Calculated properties

Sc3NiAl5 (10-10) surface (space group P-62m, #189), 5.8-Å-thick slab | DFT (r2SCAN) | E_surf 1.63 J/m2
Mg23SnN16 (010) surface (space group P1, #1) | DFT (r2SCAN) (remark: may be polar) | E_surf 1.23 J/m2